Computed values

With DFT (r2SCAN), we obtain for TiTa2SiC4 in P3m1 a volume of the unit cell of 102.8 Å³ and a number of formula units Z of 1. Calculations on Ti4Hf2CN3 in No. 5 with PET-OMat-S (machine-learned potential) yield a volume of the unit cell (Z = 2) of 253.2 Å³. Calculations on GaMg2CuS4 in No. 31 with r²SCAN+rVV10 yield a volume of the unit cell of 326.4 Å³ and a number of atoms in the cell of 16. With PBE+U, we obtain for Cr2Sc2O7 in No. 141 a volume of the unit cell of 462.9 Å³ and a number of atoms in the cell of 44. Calculations on CaPd2As3P in Imm2 with DFT (r2SCAN) yield a volume of the unit cell of 304.2 Å³ and a number of formula units Z of 2. With DFT (r2SCAN), we obtain for La17GdO24Cl6 in P1 a volume of the unit cell (48 atoms) of 1003 Å³. Calculations on Mn2La2O3Te2 in No. 139 with MACE-MPA-0 (machine-learned potential) yield a volume of the unit cell of 366.2 Å³, a number of formula units Z of 2 and a volume per atom of 20.34 Å³. With DFT (r2SCAN), we obtain for β-Fe2PO5 in No. 141 a volume of the unit cell (Z = 4) of 356.2 Å³.